DFT results

| crystal | space group | method | result |
|---|---|---|---|
| Al1 Zn1 | Pm-3m | DFT (PBEsol) | unit cell volume 31.21 Å³; number of atoms in the cell 2; volume per atom 15.60 Å³ |
| ZnSiN₂ (zinc silicon nitride) | P3m1 | DFT (PBEsol) | unit cell volume (Z = 1) 41.80 Å³ |
| FeGa2S4 | P-3m1 | DFT-LDA | unit-cell volume 123.9 Å³; number of formula units Z 1; volume per atom 17.70 Å³ |
| B1 Mo1 N1 Nb1 | Cmcm | r2SCAN meta-GGA | volume of the conventional unit cell 168.2 Å³; number of atoms in the cell 16; volume per atom 10.51 Å³ |
| C1 Hf1 La1 | Pmmn | r2SCAN meta-GGA | unit cell volume (6 atoms) 131.8 Å³ |
| As1 Ba2 In1 Sn1 | P2₁/m | GAM | volume of the unit cell 379.1 Å³; number of formula units Z 2 |
| B1 La1 Pt3 | P6/mmm | PET-OMat-S (machine-learned potential) | unit cell volume 176.5 Å³; number of atoms in the cell 10; volume per atom 17.65 Å³ |
| MgZrP2 | R-3m | DFT (PBEsol) | unit cell volume (hexagonal axes, 12 atoms) 222.1 Å³ |
| F7 Hf1 Rh1 | P2₁/c | r2SCAN meta-GGA | cell volume V 455.0 Å³; number of atoms in the cell 36; volume per atom 12.64 Å³ |
| Cu1 Ti1 Zr1 | P4/nmm | MACE-MPA-0 (machine-learned potential) | unit cell volume 104.7 Å³; number of formula units Z 2 |
| WTa2 | P-1 | EAM (force field) | unit-cell volume (Z = 2) 103.0 Å³ |
| Al5 Ti1 | P6₃22 | r2SCAN meta-GGA | volume of the conventional unit cell (12 atoms) 191.5 Å³ |
| Gd3 In1 N1 | Pm-3m | r2SCAN+rVV10 | unit cell volume (Z = 1) 114.5 Å³; volume per atom 22.89 Å³ |
| Al1 Co4 Cu1 Ni6 | Imm2 | MACE-MPA-0 (machine-learned potential) | volume of the unit cell 268.2 Å³; number of formula units Z 2 |
| In4 S1 Se2 Te1 | P3m1 | r2SCAN+rVV10 | unit cell volume 241.1 Å³; number of atoms in the cell 8; volume per atom 30.14 Å³ |
| Pb3Sn2Se5 | C2/m | DFT (PBEsol) | unit-cell volume (20 atoms) 549.6 Å³ |
| Cs2 F6 Na1 Sb1 | Fm-3m | r2SCAN+rVV10 | volume of the unit cell (Z = 4) 728.4 Å³ |
| C1 Ge1 Pb1 | P-3m1 | rev-vdW-DF2 | unit-cell volume (Z = 2) 124.8 Å³ |
| Li2 Se4 W1 | I-42m | r2SCAN meta-GGA | unit cell volume (14 atoms) 396.2 Å³ |
| Na1 S4 U1 | R-3m | DFT (PBEsol) | volume of the conventional unit cell (hexagonal axes, Z = 3) 394.9 Å³ |
| Ba2Zn | I4/mmm | PET-OMat-S (machine-learned potential) | unit-cell volume 263.0 Å³; number of atoms in the cell 6; volume per atom 43.83 Å³ |
| Pd | Fm-3m | DFT (PBEsol) | unit cell volume (4 atoms) 58.34 Å³ |
| AgTaO3 | R-3 | r2SCAN meta-GGA | cell volume (hexagonal axes) 407.7 Å³; number of formula units Z 6 |
| TaCu2Zn3 | P4/mmm | PET-OMat-S (machine-learned potential) | conventional cell volume 84.14 Å³; number of formula units Z 1 |
| Cd3 Pb3 Se1 Te5 | Cm | DFT (PBEsol) | unit cell volume 719.2 Å³; number of formula units Z 2 |
| Pt2GeSi | Pmc21 | DFT (PBEsol) | cell volume 124.4 Å³; number of formula units Z 2 |
| Bi1 Ga1 Ir2 Nb2 | I-42d | r2SCAN meta-GGA | unit-cell volume (24 atoms) 469.2 Å³ |
| TlSr2FeO5 | P4/mmm | r2SCAN meta-GGA | unit-cell volume 124.5 Å³; number of atoms in the cell 9 |
| Al5 Nb1 Rh1 Ru5 | I-4m2 | DFT (PBEsol) | conventional cell volume (Z = 2) 325.3 Å³ |
| As1 Bi1 In3 P1 | Imm2 | r2SCAN+D3(BJ)-ATM+SOC | unit-cell volume 362.5 Å³; number of atoms in the cell 12 |
| Y₂SiO₅ (yttrium monosilicate) | Pnma | r2SCAN meta-GGA | conventional cell volume (32 atoms) 478.0 Å³ |
| 2H-lead diiodide | - | r2SCAN+rVV10 | volume of the unit cell 127.0 Å³; number of formula units Z 1; volume per atom 42.34 Å³ |